We ran r²SCAN+rVV10 on a-(HfO2)0.47(SiO2)0.31(ZrO2)0.13(MgO)0.09 (remark: a learned potential made the glass) and found that its mean Born charge (Hf) is 4.77 e, its mean Born charge (Mg) is 2.19 e, its mean Born charge (O) is -2.19 e, its mean Born charge (Si) is 3.56 e and its mean Born charge (Zr) is 4.87 e. When amorphous Sb19Ge18Se45Te18 is calculated with r²SCAN+rVV10 (remark: a learned potential made the glass), the mean Born charge (Ge) is 2.41 e, the mean Born charge (Sb) is 2.84 e, the mean Born charge (Se) is -1.74 e and the mean Born charge (Te) is -1.16 e. We ran r²SCAN+rVV10 on a-(GeO2)0.39(BaO)0.37(SiO2)0.24 (remark: a learned potential made the glass) and found that its mean Born charge (Ba) is 2.65 e, its mean Born charge (Ge) is 3.16 e, its mean Born charge (O) is -1.81 e and its mean Born charge (Si) is 3.11 e. We ran r²SCAN+rVV10 on a-(SiO2)0.734(B2O3)0.203(Al2O3)0.063 (remark: a learned potential made the glass) and found that its mean Born charge (Al) is 2.66 e, its mean Born charge (B) is 2.19 e, its mean Born charge (O) is -1.59 e and its mean Born charge (Si) is 3.22 e. When a-(HfO2)0.4(ZrO2)0.4(BaO)0.2 is calculated with r²SCAN+rVV10 (remark: a learned potential made the glass), the mean Born charge (Ba) is 2.85 e, the mean Born charge (Hf) is 4.82 e, the mean Born charge (O) is -2.46 e and the mean Born charge (Zr) is 4.87 e. We ran r²SCAN+rVV10 on a-(SiO2)0.649(Al2O3)0.216(Y2O3)0.135 (remark: a learned potential made the glass) and found that its mean Born charge (Al) is 2.73 e, its mean Born charge (O) is -1.79 e, its mean Born charge (Si) is 3.17 e and its mean Born charge (Y) is 3.58 e. When a-(Al2O3)0.593(Li2O)0.177(TiO2)0.23 is calculated with r²SCAN+rVV10 (remark: a learned potential made the glass), the mean Born charge (Al) is 2.79 e, the mean Born charge (Li) is 1.09 e, the mean Born charge (O) is -1.91 e and the mean Born charge (Ti) is 4.03 e. We ran r²SCAN+rVV10 on a-Si0.69Al0.17Ca0.14O1.183N0.394 (remark: a learned potential made the glass) and found that its mean Born charge (Al) is 2.71 e, its mean Born charge (Ca) is 2.38 e, its mean Born charge (N) is -2.12 e, its mean Born charge (O) is -1.79 e and its mean Born charge (Si) is 3.14 e. When a-Hf0.57La0.43O1.127N0.438 is calculated with r²SCAN+rVV10 (remark: a learned potential made the glass), the mean Born charge (Hf) is 4.60 e, the mean Born charge (La) is 4.22 e, the mean Born charge (N) is -3.19 e and the mean Born charge (O) is -2.70 e. When amorphous Ta55Hf27Zr10Nb8 oxide is calculated with r²SCAN+rVV10 (remark: a learned potential made the glass), the mean Born charge (Hf) is 5.26 e, the mean Born charge (Nb) is 6.35 e, the mean Born charge (O) is -2.46 e, the mean Born charge (Ta) is 5.91 e and the mean Born charge (Zr) is 5.36 e. When amorphous Si57Zr22Mg21 oxynitride with 5% N is calculated with r²SCAN+rVV10 (remark: a learned potential made the glass), the mean Born charge (Mg) is 2.12 e, the mean Born charge (N) is -2.24 e, the mean Born charge (O) is -1.89 e, the mean Born charge (Si) is 3.31 e and the mean Born charge (Zr) is 4.57 e. When a-(In2O3)0.235(ZnO)0.42(HfO2)0.346 is calculated with r²SCAN+rVV10 (remark: a learned potential made the glass), the mean Born charge (Hf) is 4.87 e, the mean Born charge (In) is 3.31 e, the mean Born charge (O) is -2.29 e and the mean Born charge (Zn) is 2.17 e. When amorphous Si72B28 oxide is calculated with r²SCAN+rVV10 (remark: a learned potential made the glass; the cells have voids), the mean Born charge (B) is 2.20 e, the mean Born charge (O) is -1.58 e and the mean Born charge (Si) is 3.23 e. When a-HfO2–SiO2 (82 mol% HfO2, 18 mol% SiO2) is calculated with r²SCAN+rVV10 (remark: a learned potential made the glass), the mean Born charge (Hf) is 4.91 e, the mean Born charge (O) is -2.34 e and the mean Born charge (Si) is 3.57 e. When a-Si0.77B0.23O1.302N0.389 is calculated with r²SCAN+rVV10 (remark: a learned potential made the glass), the mean Born charge (B) is 2.14 e, the mean Born charge (N) is -1.96 e, the mean Born charge (O) is -1.68 e and the mean Born charge (Si) is 3.20 e. We ran r²SCAN+rVV10 on amorphous Al38Hf32Sc16Ta14 oxide (remark: a learned potential made the glass) and found that its mean Born charge (Al) is 3.01 e, its mean Born charge (Hf) is 4.85 e, its mean Born charge (O) is -2.27 e, its mean Born charge (Sc) is 3.83 e and its mean Born charge (Ta) is 5.57 e. When a-(HfO2)0.726(Ta2O5)0.274 is calculated with r²SCAN+rVV10 (remark: a learned potential made the glass), the mean Born charge (Hf) is 5.18 e, the mean Born charge (O) is -2.44 e and the mean Born charge (Ta) is 5.74 e. We ran r²SCAN+rVV10 on a-(TiO2)0.644(Ta2O5)0.13(PbO)0.136(SiO2)0.09 (remark: a learned potential made the glass) and found that its mean Born charge (O) is -2.55 e, its mean Born charge (Pb) is 3.42 e, its mean Born charge (Si) is 4.13 e, its mean Born charge (Ta) is 6.25 e and its mean Born charge (Ti) is 5.14 e. We ran r²SCAN+rVV10 on amorphous Sn68Zn23Hf9 oxide (remark: a learned potential made the glass) and found that its mean Born charge (Hf) is 4.84 e, its mean Born charge (O) is -2.10 e, its mean Born charge (Sn) is 4.09 e and its mean Born charge (Zn) is 2.21 e. We ran r²SCAN+rVV10 on a-Zr0.53Ba0.47O0.931N0.399 (remark: a learned potential made the glass) and found that its mean Born charge (Ba) is 2.77 e, its mean Born charge (N) is -3.03 e, its mean Born charge (O) is -2.56 e and its mean Born charge (Zr) is 4.32 e. When amorphous 22.8PbO·5.8Bi2O3·13Al2O3·58.5SiO2 is calculated with r²SCAN+rVV10 (remark: a learned potential made the glass), the mean Born charge (Al) is 2.72 e, the mean Born charge (Bi) is 3.64 e, the mean Born charge (O) is -1.89 e, the mean Born charge (Pb) is 2.85 e and the mean Born charge (Si) is 3.28 e. When a-Hf0.45Mg0.39Zr0.16O1.447N0.109 is calculated with r²SCAN+rVV10 (remark: a learned potential made the glass), the mean Born charge (Hf) is 4.75 e, the mean Born charge (Mg) is 2.13 e, the mean Born charge (N) is -2.96 e, the mean Born charge (O) is -2.36 e and the mean Born charge (Zr) is 4.84 e. We ran r²SCAN+rVV10 on amorphous P15Si5Te50S30 (remark: a learned potential made the glass; the alloy has partly unmixed) and found that its mean Born charge (P) is 1.57 e, its mean Born charge (S) is -1.60 e, its mean Born charge (Si) is 2.77 e and its mean Born charge (Te) is 0.26 e. We ran r²SCAN+rVV10 on a-Ge36As20Te19Se25 (at.%) (remark: a learned potential made the glass) and found that its mean Born charge (As) is -0.12 e, its mean Born charge (Ge) is 1.97 e, its mean Born charge (Se) is -1.83 e and its mean Born charge (Te) is -1.20 e. We ran r²SCAN+rVV10 on amorphous As35Sb31Se34 (remark: a learned potential made the glass) and found that its mean Born charge (As) is -0.05 e, its mean Born charge (Sb) is 2.45 e and its mean Born charge (Se) is -2.18 e. When a-Hf0.58La0.28Si0.08Ba0.06O1.447N0.236 is calculated with r²SCAN+rVV10 (remark: a learned potential made the glass), the mean Born charge (Ba) is 2.82 e, the mean Born charge (Hf) is 4.68 e, the mean Born charge (La) is 4.22 e, the mean Born charge (N) is -2.99 e, the mean Born charge (O) is -2.52 e and the mean Born charge (Si) is 3.33 e. We ran r²SCAN+rVV10 on a-ZrO0.898N0.735 (remark: a learned potential made the glass) and found that its mean Born charge (N) is -3.49 e, its mean Born charge (O) is -2.82 e and its mean Born charge (Zr) is 5.10 e. We ran r²SCAN+rVV10 on a-(SiO2)0.75(Al2O3)0.25 (remark: a learned potential made the glass) and found that its mean Born charge (Al) is 2.66 e, its mean Born charge (O) is -1.64 e and its mean Born charge (Si) is 3.14 e. We ran r²SCAN+rVV10 on a-(SnO2)0.469(ZnO)0.389(Ga2O3)0.143 (remark: a learned potential made the glass) and found that its mean Born charge (Ga) is 3.03 e, its mean Born charge (O) is -2.05 e, its mean Born charge (Sn) is 4.00 e and its mean Born charge (Zn) is 2.20 e. When a-Ga2O3–SnO2–In2O3 (30.1 mol% Ga2O3, 49.6 mol% SnO2, 20.3 mol% In2O3) is calculated with r²SCAN+rVV10 (remark: a learned potential made the glass), the mean Born charge (Ga) is 3.06 e, the mean Born charge (In) is 3.32 e, the mean Born charge (O) is -2.07 e and the mean Born charge (Sn) is 4.03 e. We ran r²SCAN+rVV10 on amorphous Hf82Zr10La8 oxynitride with 42% N (remark: a learned potential made the glass) and found that its mean Born charge (Hf) is 4.84 e, its mean Born charge (La) is 4.47 e, its mean Born charge (N) is -3.34 e, its mean Born charge (O) is -2.73 e and its mean Born charge (Zr) is 4.98 e. When a-(TiO2)0.743(Nb2O5)0.047(TeO2)0.209 is calculated with r²SCAN+rVV10 (remark: a learned potential made the glass), the mean Born charge (Nb) is 6.34 e, the mean Born charge (O) is -2.55 e, the mean Born charge (Te) is 4.67 e and the mean Born charge (Ti) is 5.24 e.